DFT results

## BaAg2SnS4 in I222
r2SCANh results
formation energy from the elements: -0.96 eV/atom

## PtGeO₃ in Pmma
DFT-r2SCAN results
formation energy from the elements: -1.10 eV/atom

## AuCu₂Zn in Pmmm
PET-OMat-S (machine-learned potential) results
formation energy from the elements: -0.09 eV/atom

## Pu₄BiSb₃ in Pm3̄m
rVV10 results
formation energy from the elements: -0.69 eV/atom

## Nb₁₂GaSn₃ in Pmmm
DFT-r2SCAN results
formation energy from the elements: -0.22 eV/atom

## Pb2Se3 in R-3m
DFT-r2SCAN results
remark: doubtful: it includes the strain energy of another functional's geometry
formation energy from the elements: -0.35 eV/atom

## Sc5ZrRu4 in P4/mmm
DFT-r2SCAN results
formation energy from the elements: -0.47 eV/atom

## Ba₂Zr₇O₁₆ in R3̄
DFT-r2SCAN results
formation energy from the elements: -3.65 eV/atom